At the r²SCAN level, SrVTeO6 in P312, trigonal (600 K) shows a phonon frequency below which 50% of the heat is carried of 67 1/cm and a phonon frequency below which 90% of the heat is carried of 250 1/cm.
According to CCSD(T) embedded in RPA+, N migration by the interstitial mechanism in MgO (rock-salt, charge +1, unpaired electrons: 2) (remark: this method missed its lab check) has a migration energy for three-dimensional diffusion of 2.60 eV.
At the r2SCAN and r2SCAN+rVV10 level, AgInGeSe4 in I-4, tetragonal (remark: signs depend on the cell's orientation) shows an ionic Pockels tensor component r41^ion of 2.76 pm/V, an ionic Pockels tensor component r63^ion of 0.32 pm/V, an ionic Pockels tensor component r51^ion of 0.09 pm/V and an ionic Pockels tensor component r13^ion of 0.41 pm/V.
According to r²SCAN, KBaP in F-43m has an E_form of -0.9 eV atom⁻¹.
According to r²SCAN, Ti2CoGa3 in P63/mmc has an average interband dielectric loss factor ε″ over the 800–2500 nm band of 37.
According to r²SCAN, the La–Sr complex (La_Hf–Sr_Hf) in HfZrO4 (HZO) in Pc, monoclinic (modeled as an ordered alloy) has a metastable ε(2−/3−) − Ev of 0.57 eV.
At the r²SCAN level, Ru2MnAl in P4/mmm, tetragonal shows a Vzz(Ru) of 2.84 ×10²¹ V/m², an electric field gradient asymmetry η at the ruthenium nucleus of 0.50, a magnitude of the Ru quadrupole coupling constant of 31.6 MHz, a frequency of the uppermost Ru NQR line of 9.08 MHz, a Vzz(Mn) of 0.36 ×10²¹ V/m² and an electric field gradient asymmetry η at the manganese nucleus of 0.00.
At the HSE06 level, Ge2Ga2Te5 in P-3m1, trigonal shows a calculated electronic band gap of 0.0 eV.
At the r²SCAN level, Y3MgAl8 in P3m1, trigonal shows an Y 4d orbital occupancy per atom of 2.3, a band center ε_4d − EF of occupied Y states of -1.98 eV, an Al 3p orbital occupancy per atom of 2.3 and a band center ε_3p − EF of occupied Al states of -3.32 eV.
At the PBEsol level, the (001) surface of V10Co in C2/m (11.1 Å film) shows a surface energy σ of 3.3 J m-2.
At the r2SCAN+rVV10 level, amorphous Si18Te82 (remark: a learned potential made the glass) shows an εs of 27.4.
At the r²SCAN level, Y2PtAu in Amm2 shows a bulk modulus B0 of 100 GPa.
At the r²SCAN level, CaCoB4 in Cmmm, orthorhombic (spin-orbit: if heavy) shows a phonon-limited resistivity at 300 K along the most conductive direction (r2SCAN, with any spin-orbit correction) of 15.80 micro-ohm cm, a resistivity anisotropy ρ_max/ρ_min (r2SCAN, with any spin-orbit correction) of 2.21, a r2SCAN Ziman electron-phonon resistivity at 77 K, SOC-corrected where applicable of 0.84 micro-ohm cm, a temperature coefficient of the phonon-limited resistivity at 300 K (r2SCAN, with any spin-orbit correction) of 0.558 % per K, a r2SCAN Drude scattering time τ of electrons at 300 K, including any SOC correction of 42.4 fs and a plasma energy ħω_p calculated with r2SCAN, including any SOC shift of 2.17 eV.
At the PET-MAD-S 1.6 (machine-learned potential) level, Na5H4F in R-3m shows a bulk modulus B0 of 24 GPa.
At the r²SCAN level, PdPt2Al6 in P-3m1 shows a minimum principal-axis plasma energy ħω_p,min of 7.15 eV, an intermediate-to-maximum principal plasma frequency ratio of 1, a flat-surface absorptance averaged over the solar spectrum of 17 %, a visible light transmittance of a film 10 nm thick of 55 %, a −ε1/ε2 at 532 nm of 3.41 and a reflectivity at 532 nm of 84 %.
According to r²SCAN, ScCu2Ga2 in P4/nmm, tetragonal has a Sc 3d orbital occupancy per atom of 1.8, a band center ε_3d − EF of occupied Sc states of -1.74 eV, a Cu 3d orbital occupancy per atom of 9.7, a band center ε_3d − EF of occupied Cu states of -3.52 eV, a Ga 4s orbital occupancy per atom of 1.2 and a band center ε_4s − EF of occupied Ga states of -6.81 eV.
At the r²SCAN level, Re6OsIr in P-6m2, hexagonal (wavelength: 633, thickness: 10) shows a minimum principal-axis plasma energy ħω_p,min of 5.19 eV, an intermediate-to-maximum principal plasma frequency ratio of 0.66, a reflectivity at 633 nm of 51 %, a −ε1/ε2 at 633 nm of 0.00, a L* of 76 and a CIELAB red–green component of 1.
According to r²SCAN, YSc2ZrS4 in P2/m, monoclinic has a real part of the dielectric function at 633 nm of -8.9 and an absorptive part ε2 of the complex permittivity for 633 nm light of 3.0.
According to r²SCAN, UNH in R-3m, rhombohedral has a net magnetization of 0.7 μB per atom.
At the HSE06 level, Al on Ge's site next to a vacancy of O in α-quartz GeO2 in P3121 shows an Eb (positive if bound) for Al_Ge (q = -1) + V_O (q = +2) -> (Al_Ge–V_O) (q = +1) of 1.65 eV, an Eb (positive if bound) for Al_Ge (q = -1) + V_O (q = +1) -> (Al_Ge–V_O) (q = 0) of 1.40 eV and an Eb (positive if bound) for Al_Ge (q = -1) + V_O (q = 0) -> (Al_Ge–V_O) (q = -1) of -0.37 eV.
According to r2SCAN+rVV10, C10H10O5Pb in P-1 has an average QTAIM charge of Pb of 1.51 e, an average QTAIM charge of H of 0.17 e, an average QTAIM charge of C of 0.31 e and an average QTAIM charge of O of -1.27 e.
At the r²SCAN level, Zr5GeSb2 in I4/mcm shows an intensity reflection coefficient at 450 nm of 43 %, an intensity reflection coefficient at 550 nm of 44 %, an intensity reflection coefficient at 633 nm of 51 % and an intensity reflection coefficient at 650 nm of 51 %.
At the r2SCAN+rVV10 level, rhombohedral Al2O3 (0001)/rhombohedral LiCoO2 (0001) shows a W_sep of 2.35 J m-2, a shortest nearest-neighbor distance across the interface of 1.94 Å and a dipole potential step across the interface of 3.79 eV.
According to r2SCAN with spin–orbit coupling, Ni6PdAl in P4/mmm, tetragonal has an orbital moment of Pd for a-axis magnetisation of 0.030 μB.
At the r²SCAN level, TlBS2 in R-3m shows a bulk modulus B0 of 22 GPa.
At the r²SCAN level, Ta2MoPt in P4/mmm, tetragonal shows a Vzz(Mo) of -5.99 ×10²¹ V/m² and an electric field gradient asymmetry η at the molybdenum nucleus of 0.00.
According to Ziman's formula (on r2SCAN's electron-phonon coupling, with PBEsol's spin-orbit correction), HfNb2C3 in P-3m1 has a temperature coefficient of the phonon-limited resistivity at 300 K (r2SCAN, with any spin-orbit correction) of 0.421 % per K.
At the r²SCAN level, Ca4BiAsO in I4mm, tetragonal shows a highest longitudinal piezoelectric constant e of 0.69 C/m², a piezoelectric coefficient d33 maximized over crystal orientation of 9.0 pC/N, a max. piezo charge constant d (shear mode) of 8.5 pC/N, a magnitude of the hydrostatic piezoelectric coefficient dh of 5.3 pC/N, a highest longitudinal piezoelectric coefficient g of 66.0 mV m/N and a max. thickness-mode k² of 4.1 %.
At the HSE12s level, HgSb2 in I4122, tetragonal shows a V/N of 32 Å^3/atom.
At the r²SCAN level, Rh4PtGa in Cmmm, orthorhombic shows a Ga 4p orbital occupancy per atom of 2.2 and a band center ε_4p − EF of occupied Ga states of -4.34 eV.
According to r2SCAN+rVV10, single-layer PdS2/Sb (0001) has an unrelaxed work of separation W_sep of 0.337 J m-2, an equilibrium interlayer distance deq of 2.847 Å, a work function Φ of the contact of 4.411 eV and a vacuum level shift on adding the 2D layer of 0.107 eV.
According to HSE06, Ti3SnO8 in Cmmm, orthorhombic has a calculated smallest direct band-gap energy Eg,dir of 3.38 eV.